First-principles data

compound, symmetry, method, result
Ba₂Cu₃AlGe₄, P4̄m2, DFT-r2SCAN, volume of the unit cell (Z = 1) 204.3 Å³
NbVNi₈, Pmmm, SG4, conventional cell volume 112.8 Å³; number of formula units Z 1; volume per atom 11.28 Å³
HfTa₂Ge₂, P4/mbm, DFT-PBEsol, unit cell volume (Z = 2) 168.2 Å³
VNb2CN2, P-6m2, DFT-r2SCAN, volume of the conventional unit cell (6 atoms) 61.95 Å³